{"compound": "LiSH·H2O", "space_group": "C2/m", "method": "r2SCAN+rVV10", "elastic constant (C11) [GPa]": 33.0, "elastic constant (C12) [GPa]": 21.5, "elastic constant (C13) [GPa]": 13.3, "elastic constant (C22) [GPa]": 34.7, "elastic constant (C23) [GPa]": 15.7, "elastic constant (C33) [GPa]": 51.7}
{"compound": "triclinic C24H24N4O4Si", "space_group": "P-1, #2", "method": "r2SCAN+rVV10", "elastic constant (C45) [GPa]": -1.1, "elastic constant (C46) [GPa]": 0.7, "elastic constant (C56) [GPa]": 0.5}
{"compound": "rhombohedral Ba2Sr(AsO4)2", "space_group": "R-3m, #166", "method": "r2SCAN meta-GGA", "elastic constant (C11) [GPa]": 122, "elastic constant (C12) [GPa]": 54.4, "elastic constant (C13) [GPa]": 53.2, "elastic constant (C33) [GPa]": 171, "elastic constant (C44) [GPa]": 36.3, "elastic constant (C14) [GPa]": -4.5}
{"compound": "rhombohedral bismuth nickel platinum oxide (Bi2NiPtO6)", "space_group": "R3, #146", "method": "r2SCAN+U", "elastic constant (C15) [GPa]": 5.3}
{"compound": "rhombohedral magnesium zinc tungsten oxide (Mg2ZnWO6)", "space_group": "R3, #146", "method": "r2SCAN meta-GGA", "elastic constant (C11) [GPa]": 276, "elastic constant (C12) [GPa]": 109, "elastic constant (C13) [GPa]": 81.0, "elastic constant (C33) [GPa]": 258, "elastic constant (C44) [GPa]": 75.3, "elastic constant (C14) [GPa]": 11.7}
{"compound": "monoclinic strontium rhodium oxide (Sr3RhO6)", "space_group": "C2/m, #12", "method": "r2SCAN meta-GGA", "elastic constant (C46) [GPa]": -17.8}
{"compound": "orthorhombic praseodymium nickel germanide (PrNiGe3)", "space_group": "Cmmm, #65", "method": "r2SCAN meta-GGA", "elastic constant (C44) [GPa]": 68.5, "elastic constant (C55) [GPa]": 63.4, "elastic constant (C66) [GPa]": 75.7}
{"compound": "triclinic Fe5Sb(PO4)6", "space_group": "P1, #1", "method": "r2SCAN+U", "elastic constant (C44) [GPa]": 50.9, "elastic constant (C55) [GPa]": 47.7, "elastic constant (C66) [GPa]": 55.0, "elastic constant (C14) [GPa]": 11.3, "elastic constant (C15) [GPa]": 4.9, "elastic constant (C16) [GPa]": -0.7}